First-principles data

Crystal, Symmetry, System, Theory, Result
MgPtSn, R-3m, "wavelength: 633, thickness: 10", DFT-r2SCAN, smallest eigenvalue of the plasma frequency tensor 2.38 eV; second-highest principal plasma energy divided by the highest 1; reflectance R at λ = 633 nm 74 %; Q_LSP (−ε′/ε″) at 633 nm 1.25; perceptual lightness L* 81; CIE a* 7
ScGa2Al3, P4/mmm, "wavelength: 633, thickness: 10", DFT-PBEsol, smallest eigenvalue of the plasma frequency tensor 4.61 eV; second-highest principal plasma energy divided by the highest 1; reflectance R at λ = 633 nm 73 %; Q_LSP (−ε′/ε″) at 633 nm 0.52; perceptual lightness L* 89; CIE a* 0.00
Ca2Pd2Cd, Immm, "wavelength: 633, thickness: 10", DFT-PBE, smallest eigenvalue of the plasma frequency tensor 4.43 eV; reflectance R at λ = 633 nm 54 %; Q_LSP (−ε′/ε″) at 633 nm 0.40; perceptual lightness L* 77; CIE a* 1; b* component in CIE L*a*b* color space 7
CaHf2N3, P6_3/mmc, "wavelength: 633, thickness: 10", DFT-PBEsol, smallest eigenvalue of the plasma frequency tensor 4.37 eV; optical transmission window width above the lowest-energy plasmon 0.59 eV; reflectance R at λ = 633 nm 12 %; Q_LSP (−ε′/ε″) at 633 nm 0.00; perceptual lightness L* 50; CIE a* -4
CaPdP, P-6m2, "wavelength: 800, thickness: 10", DFT-PBEsol, smallest eigenvalue of the plasma frequency tensor 2.82 eV; optical transmission window width above the lowest-energy plasmon 0.00 eV; reflectance R at λ = 800 nm 47 %; Q_LSP (−ε′/ε″) at 800 nm 0.18; perceptual lightness L* 74; CIE a* 2
LuRh2B2, I4/mmm, "wavelength: 633, thickness: 10", DFT-PBEsol, smallest eigenvalue of the plasma frequency tensor 4.91 eV; second-highest principal plasma energy divided by the highest 0.69; reflectance R at λ = 633 nm 55 %; Q_LSP (−ε′/ε″) at 633 nm 0.00; perceptual lightness L* 79; CIE a* -3
Zn2F5, Cmmm, "wavelength: 633, thickness: 10", DFT-PBEsol, smallest eigenvalue of the plasma frequency tensor 0.66 eV; optical transmission window width above the lowest-energy plasmon 5.35 eV; reflectance R at λ = 633 nm 50 %; Q_LSP (−ε′/ε″) at 633 nm 2.21; perceptual lightness L* 72; CIE a* -2
NaBaNiGa, Cmcm, "wavelength: 633, thickness: 10", DFT-r2SCAN, smallest eigenvalue of the plasma frequency tensor 1.51 eV; second-highest principal plasma energy divided by the highest 0.98; reflectance R at λ = 633 nm 53 %; Q_LSP (−ε′/ε″) at 633 nm 0.55; perceptual lightness L* 75; CIE a* 0.00
BaRhSn2Sb, I4mm, "wavelength: 633, thickness: 10", DFT-PBEsol, smallest eigenvalue of the plasma frequency tensor 3.31 eV; reflectance R at λ = 633 nm 53 %; Q_LSP (−ε′/ε″) at 633 nm 0.00; perceptual lightness L* 79; CIE a* -4; b* component in CIE L*a*b* color space 3
MgTaN2, P6_3/mmc, -, DFT-r2SCAN, smallest eigenvalue of the plasma frequency tensor 2.31 eV; flat-surface solar absorptance 73 %; daylight transmittance at a film thickness of 200 nm 16 %; second-highest principal plasma energy divided by the highest 1
BaMo3Te3, P63/m, "wavelength: 633, thickness: 10", r2SCAN+rVV10, smallest eigenvalue of the plasma frequency tensor 0.82 eV; optical transmission window width above the lowest-energy plasmon 0.00 eV; reflectance R at λ = 633 nm 39 %; Q_LSP (−ε′/ε″) at 633 nm 0.00; perceptual lightness L* 70; CIE a* -1
Ba5Ac2Nb16O40, P2/m, "wavelength: 555, thickness: 200", DFT-r2SCAN, smallest eigenvalue of the plasma frequency tensor 0.74 eV; second-highest principal plasma energy divided by the highest 0.24; reflectance R at λ = 555 nm 14 %; Q_LSP (−ε′/ε″) at 555 nm 0.00; perceptual lightness L* 44; CIE a* 7
half-Heusler MgAuSn, F-43m, -, DFT-r2SCAN, smallest eigenvalue of the plasma frequency tensor 6.76 eV; flat-surface solar absorptance 35 %; Q_LSP (−ε′/ε″) at 633 nm 1.30; reflectance R at λ = 633 nm 61 %; daylight transmittance at a film thickness of 10 nm 68 %
GeNbS2, P6_3/mmc, "wavelength: 633, thickness: 10", DFT-PBE, smallest eigenvalue of the plasma frequency tensor 2.23 eV; reflectance R at λ = 633 nm 46 %; Q_LSP (−ε′/ε″) at 633 nm 0.00; perceptual lightness L* 71; CIE a* 4; b* component in CIE L*a*b* color space -1
Li2Sc3O5, C2/m, -, DFT-r2SCAN, smallest eigenvalue of the plasma frequency tensor 2.29 eV; flat-surface solar absorptance 63 %; daylight transmittance at a film thickness of 200 nm 13 %
AgBr4, R-3m, -, DFT-r2SCAN, smallest eigenvalue of the plasma frequency tensor 1.98 eV; flat-surface solar absorptance 70 %; Q_LSP (−ε′/ε″) at 633 nm 0.00; reflectance R at λ = 633 nm 16 %; daylight transmittance at a film thickness of 10 nm 48 %